Calculated properties

At the HSE06 hybrid DFT level, K<sub>3</sub>Ti<sub>2</sub>Br<sub>9</sub> (space group P2<sub>1</sub>, no. 4) shows an ε<sub>∞</sub> of 3.31, a refractive index of 1.82, a linear birefringence of 0.046, a normal-incidence reflectance below the band gap of 0.085 and an electronic contribution to the polarizability of 44.9 Å³ per formula unit.
According to HSE06 hybrid DFT, LaY<sub>2</sub>TaO<sub>7</sub> (space group Cmcm, no. 63) has an ε<sub>∞</sub> of 4.04, a refractive index of 2.01, a linear birefringence of 0.035, a normal-incidence reflectance below the band gap of 0.113 and an electronic contribution to the polarizability of 18.2 Å³ per formula unit.
At the HSE06 hybrid DFT level, La<sub>2</sub>SiO<sub>4</sub>Se (space group Pbcm, no. 57) shows an ε<sub>∞</sub> of 4.62, a refractive index of 2.15, a linear birefringence of 0.015, a normal-incidence reflectance below the band gap of 0.133 and an electronic contribution to the polarizability of 17.0 Å³ per formula unit.
According to HSE06 hybrid DFT, Sr<sub>4</sub>Al<sub>6</sub>O<sub>12</sub>Se (space group I-43m, no. 217) has an ε<sub>∞</sub> of 2.67, a refractive index of 1.63, a linear birefringence of 0.000, a normal-incidence reflectance below the band gap of 0.058 and an electronic contribution to the polarizability of 34.6 Å³ per formula unit.